r2SCAN+rVV10 predicts that a two-dimensional (2D) nanosheet of MnSnSe4 (space group C2/m) (2-layer slab) has a cleavage energy of 0.3 J/m2.
r2SCAN+D3(BJ) predicts that a sheet of WMo2ReSe8 (space group Pm) (1 layer) has a cleavage energy of 0.5 J/m2.